First-principles data

Sc₂YAl₂N₅ in R3m, rhombohedral; PBEsol; volume per atom 10.6 Å³/atom